Simulation summary

* CoPt4Ni3 (I4/mmm), at a pressure of 3 GPa: PBEsol+DMFT γ 68.112 mJ/(mol K²)
* Zr4RhFe (I422): PBEsol+DMFT γ 16.164 mJ/(mol K²)
* Ti5Se2S2 (C2/m): PBEsol+DMFT γ 20.574 mJ/(mol K²)
* LiNi2P2 (I4/mmm), +1.5% biaxial strain in the (001) plane: PBEsol+DMFT γ 7.355 mJ/(mol K²)
* MoRu3 (P63/mmc): PBEsol+DMFT γ 11.152 mJ/(mol K²)
* KPdS6Br (P312): PBEsol+DMFT γ 16.641 mJ/(mol K²)
* Fe2Al3 (I4/mmm): PBEsol+DMFT γ 18.100 mJ/(mol K²)
* MoMnFeZn (F-43m), -4.5% biaxial (001) strain at constant perpendicular cell length: PBEsol+DMFT γ 22.720 mJ/(mol K²)